crystal & space group & functional & remark & result \\
\hline
NiCu3Ag2 & P-3m1 & EAM (force field) & - & unit cell volume 83.59 Å³; number of formula units Z 1 \\
A-site-ordered perovskite TmCu3Mn4O12 & - & r²SCAN+U & - & unit cell volume 379.2 Å³; number of formula units Z 2 \\
Cs2Zr7CI18 & R-3 & r²SCAN+rVV10 & - & unit cell volume (hexagonal axes, 84 atoms) 2949 Å³ \\
VCd3 & Pm-3m & AM05 & not the ground state & unit cell volume 73.97 Å³; number of formula units Z 1 \\
WSeTe & Cm & r²SCAN+rVV10 & - & unit cell volume 278.4 Å³; number of formula units Z 4 \\
Sc4PSb3 & Cmmm & GGA-PBEsol & - & unit cell volume 365.1 Å³; number of formula units Z 2 \\
ordered Ge0.2Si0.8C & R3m & SevenNet-l3i5+D3(BJ) (machine-learned potential) & - & unit cell volume (hexagonal axes, 30 atoms) 319.0 Å³ \\
TaNb & P4/nmm & r²SCAN & - & unit cell volume 72.08 Å³; number of formula units Z 2; volume per atom 18.02 Å³ \\
sodalite-type Cd4Al6O12Te & - & r²SCAN & - & unit cell volume 723.1 Å³; number of formula units Z 2; volume per atom 15.72 Å³ \\
PbSiGe6 & Amm2 & r²SCAN & - & unit cell volume (Z = 2) 392.0 Å³ \\
SbSe2 & C2/m & rev-vdW-DF2 & - & unit cell volume (24 atoms) 652.1 Å³ \\
YTaBr4Cl4 & P2 & LDA & - & unit cell volume (Z = 1) 278.2 Å³; volume per atom 27.82 Å³ \\
GaAl2AsSb2 & I-4m2 & PW91 & - & unit cell volume 331.5 Å³; number of formula units Z 2 \\
SnC2N4 & Pn-3m & PET-MAD-S 1.6+D3(BJ) (machine-learned potential) & - & unit cell volume (Z = 2) 387.5 Å³ \\
CsZnH3 & Pm-3m & GGA-PBEsol & - & unit cell volume 65.14 Å³; number of formula units Z 1 \\
YRe2 & Fd-3m & r²SCAN & - & unit cell volume 446.9 Å³; number of formula units Z 8 \\